DFT results

r²SCAN gives rhombohedral ScMgZn17 (space group R3m, #160) a Sc 3d orbital occupancy per atom of 2.4, an occupied Sc 3d band center relative to the Fermi level of -1.59 eV, a Zn 3d orbital occupancy per atom of 10 and an occupied Zn 3d band center relative to the Fermi level of -7.98 eV.

r2SCAN+rVV10 gives triclinic CaSn2S5 (space group P-1, #2) a Sn 5s orbital occupancy per atom of 1.2, a mean energy of the filled tin 5s states measured from the valence band edge of -8.24 eV, a Sn 5p orbital occupancy per atom of 2.0, a S 3p orbital occupancy per atom of 4.8 and a mean energy of the filled sulfur 3p states measured from the valence band edge of -2.12 eV.

r2SCAN+U gives triclinic CuCoV2O7 (space group P1, #1) an O 2p orbital occupancy per atom of 4.9 and a mean energy of the filled oxygen 2p states measured from the valence band edge of -3.42 eV.

r²SCAN predicts that BaAlSn3 (space group I4mm) has a Sn 5p orbital occupancy per atom of 2.8 and an occupied Sn 5p band center relative to the Fermi level of -2.93 eV.

r²SCAN gives tetragonal Cr2Pt9Ag (space group P4/mmm, #123) a Cr 3d orbital occupancy per atom of 4.9, an occupied Cr 3d band center relative to the Fermi level of -2.21 eV, a Pt 5d orbital occupancy per atom of 9.0, an occupied Pt 5d band center relative to the Fermi level of -3.46 eV, an Ag 4d orbital occupancy per atom of 9.8 and an occupied Ag 4d band center relative to the Fermi level of -4.48 eV.

r2SCAN+rVV10 gives BaSrCa2Se4 (space group P2/m) a Ba 5p orbital occupancy per atom of 6.0, a mean energy of the filled barium 5p states measured from the valence band edge of -11.90 eV, a Se 4p orbital occupancy per atom of 5.4 and a mean energy of the filled selenium 4p states measured from the valence band edge of -1.29 eV.

r²SCAN gives tetragonal La2YbS4 (space group I-42d, #122) a La 5d orbital occupancy per atom of 1.8, a La 4f orbital occupancy per atom of 0.2, a mean energy of the filled lanthanum 4f states measured from the valence band edge of -3.27 eV, an Yb 5d orbital occupancy per atom of 1.4, an Yb 4f orbital occupancy per atom of 13.8 and a mean energy of the filled ytterbium 4f states measured from the valence band edge of -0.07 eV.

r²SCAN predicts that orthorhombic Sc5MgNi6 (space group Immm, #71) has a Sc 3d orbital occupancy per atom of 2.0, an occupied Sc 3d band center relative to the Fermi level of -2.19 eV, a Ni 3d orbital occupancy per atom of 8.9 and an occupied Ni 3d band center relative to the Fermi level of -2.02 eV.

r²SCAN predicts that tetragonal V4MoFe (space group P4/mmm, #123) has a V 3d orbital occupancy per atom of 3.9, an occupied V 3d band center relative to the Fermi level of -1.60 eV, a Mo 4d orbital occupancy per atom of 5.4, an occupied Mo 4d band center relative to the Fermi level of -2.22 eV, a Fe 3d orbital occupancy per atom of 6.8 and an occupied Fe 3d band center relative to the Fermi level of -2.60 eV.

r2SCAN+rVV10 gives monoclinic C6H9NO6 (space group Cc, #9) a C 2p orbital occupancy per atom of 2.4, a mean energy of the filled carbon 2p states measured from the valence band edge of -5.20 eV, a H 1s orbital occupancy per atom of 0.6, a mean energy of the filled hydrogen 1s states measured from the valence band edge of -5.64 eV, an O 2p orbital occupancy per atom of 4.7 and a mean energy of the filled oxygen 2p states measured from the valence band edge of -2.90 eV.

r²SCAN predicts that monoclinic BiGaHfO5 (space group C2/c, #15) has a Bi 6s orbital occupancy per atom of 1.8, a mean energy of the filled bismuth 6s states measured from the valence band edge of -8.39 eV, a Bi 6p orbital occupancy per atom of 1.2, a mean energy of the filled bismuth 6p states measured from the valence band edge of -3.60 eV, a Ga 4s orbital occupancy per atom of 0.5 and a mean energy of the filled gallium 4s states measured from the valence band edge of -5.61 eV.

r²SCAN gives monoclinic ZrTiCo2Sb2 (space group Pm, #6) a Zr 4d orbital occupancy per atom of 3.2, a mean energy of the filled zirconium 4d states measured from the valence band edge of -2.02 eV, a Ti 3d orbital occupancy per atom of 2.9, a mean energy of the filled titanium 3d states measured from the valence band edge of -1.42 eV, a Co 3d orbital occupancy per atom of 8.1 and a mean energy of the filled cobalt 3d states measured from the valence band edge of -1.25 eV.